compound, space group, theory, result
monoclinic AuBi2GdO6, P2/m, DFT-r2SCAN, rms displacement along one axis at 298 K (Gd) 0.078 Å; rms displacement along one axis at 298 K (Bi) 0.078 Å; rms displacement along one axis at 298 K (Au) 0.072 Å; rms displacement along one axis at 298 K (O) 0.091 Å
cubic RhMnTiGe, F-43m, DFT-r2SCAN, rms displacement along one axis at 298 K (Ti) 0.059 Å; rms displacement along one axis at 298 K (Mn) 0.058 Å; rms displacement along one axis at 298 K (Rh) 0.057 Å; rms displacement along one axis at 298 K (Ge) 0.062 Å
monoclinic MoLa2O6, P2_1/c, DFT-r2SCAN, rms displacement along one axis at 298 K (La) 0.094 Å; rms displacement along one axis at 298 K (Mo) 0.085 Å; rms displacement along one axis at 298 K (O) 0.101 Å
pyrochlore Mn2Y2O7, -, r²SCAN+U, rms displacement along one axis at 298 K (Y) 0.072 Å; rms displacement along one axis at 298 K (Mn) 0.051 Å; rms displacement along one axis at 298 K (O) 0.067 Å
I-copper tungsten sulfide, -, r²SCAN+rVV10, rms displacement along one axis at 298 K (Cu) 0.124 Å; rms displacement along one axis at 298 K (W) 0.090 Å; rms displacement along one axis at 298 K (S) 0.115 Å
La2TiO5, Pnma, DFT-r2SCAN, rms displacement along one axis at 298 K (La) 0.072 Å; rms displacement along one axis at 298 K (Ti) 0.077 Å; rms displacement along one axis at 298 K (O) 0.093 Å
KLaS2, R-3m, r²SCAN+rVV10, rms displacement along one axis at 298 K (K) 0.126 Å; rms displacement along one axis at 298 K (La) 0.091 Å; rms displacement along one axis at 298 K (S) 0.100 Å
chalcopyrite-type LiPN2, -, DFT-r2SCAN, rms displacement along one axis at 298 K (Li) 0.101 Å; rms displacement along one axis at 298 K (P) 0.051 Å; rms displacement along one axis at 298 K (N) 0.064 Å
hexagonal GaCdSm, P-62m, DFT-r2SCAN, rms displacement along one axis at 298 K (Sm) 0.083 Å; rms displacement along one axis at 298 K (Cd) 0.095 Å; rms displacement along one axis at 298 K (Ga) 0.089 Å
D022 TaNi3, I4/mmm, DFT-r2SCAN, rms displacement along one axis at 298 K (Ta) 0.054 Å; rms displacement along one axis at 298 K (Ni) 0.063 Å
trigonal MgCa2BaSi2O8, P-3, DFT-r2SCAN, rms displacement along one axis at 298 K (Ba) 0.089 Å; rms displacement along one axis at 298 K (Ca) 0.086 Å; rms displacement along one axis at 298 K (Mg) 0.071 Å; rms displacement along one axis at 298 K (Si) 0.063 Å; rms displacement along one axis at 298 K (O) 0.092 Å
KLi3Fe(C2O4)3, C2/c, r²SCAN+U, rms displacement along one axis at 298 K (K) 0.221 Å; rms displacement along one axis at 298 K (Li) 0.147 Å; rms displacement along one axis at 298 K (Fe) 0.123 Å; rms displacement along one axis at 298 K (C) 0.131 Å; rms displacement along one axis at 298 K (O) 0.148 Å
monoclinic Ba5Zn2B4O12F2, C2/c, DFT-r2SCAN, rms displacement along one axis at 298 K (Ba) 0.097 Å; rms displacement along one axis at 298 K (Zn) 0.096 Å; rms displacement along one axis at 298 K (B) 0.092 Å; rms displacement along one axis at 298 K (O) 0.115 Å; rms displacement along one axis at 298 K (F) 0.119 Å
K2BiF5, Pnma, DFT-r2SCAN, rms displacement along one axis at 298 K (K) 0.143 Å; rms displacement along one axis at 298 K (Bi) 0.108 Å; rms displacement along one axis at 298 K (F) 0.153 Å
tetragonal Pd2TmSi2, I4/mmm, DFT-r2SCAN, rms displacement along one axis at 298 K (Tm) 0.081 Å; rms displacement along one axis at 298 K (Pd) 0.079 Å; rms displacement along one axis at 298 K (Si) 0.076 Å
orthorhombic ordered Ba0.5Sr1.5Si, Pmc2_1, DFT-r2SCAN, rms displacement along one axis at 298 K (Ba) 0.132 Å; rms displacement along one axis at 298 K (Sr) 0.130 Å; rms displacement along one axis at 298 K (Si) 0.121 Å
AgP15, P-1, r²SCAN+rVV10, rms displacement along one axis at 298 K (Ag) 0.145 Å; rms displacement along one axis at 298 K (P) 0.109 Å
Na3Fe(PO4)2, C2/c, r²SCAN+U, rms displacement along one axis at 298 K (Na) 0.137 Å; rms displacement along one axis at 298 K (Fe) 0.075 Å; rms displacement along one axis at 298 K (P) 0.074 Å; rms displacement along one axis at 298 K (O) 0.103 Å
SrGd2O4, Pnma, DFT-r2SCAN, rms displacement along one axis at 298 K (Sr) 0.084 Å; rms displacement along one axis at 298 K (Gd) 0.068 Å; rms displacement along one axis at 298 K (O) 0.087 Å
orthorhombic La2BaS4, Pnma, r²SCAN+rVV10, rms displacement along one axis at 298 K (Ba) 0.097 Å; rms displacement along one axis at 298 K (La) 0.090 Å; rms displacement along one axis at 298 K (S) 0.099 Å
Ti4CN3, Pm-3m, DFT-r2SCAN, rms displacement along one axis at 298 K (Ti) 0.056 Å; rms displacement along one axis at 298 K (C) 0.056 Å; rms displacement along one axis at 298 K (N) 0.057 Å
orthorhombic Y2CaTe4, Imma, r²SCAN+rVV10, rms displacement along one axis at 298 K (Ca) 0.109 Å; rms displacement along one axis at 298 K (Y) 0.103 Å; rms displacement along one axis at 298 K (Te) 0.104 Å
monoclinic HfInSr2O6, P2_1/c, DFT-r2SCAN, rms displacement along one axis at 298 K (Sr) 0.092 Å; rms displacement along one axis at 298 K (In) 0.065 Å; rms displacement along one axis at 298 K (Hf) 0.069 Å; rms displacement along one axis at 298 K (O) 0.101 Å
monoclinic VSe3, P2_1/m, r²SCAN+rVV10, rms displacement along one axis at 298 K (V) 0.096 Å; rms displacement along one axis at 298 K (Se) 0.111 Å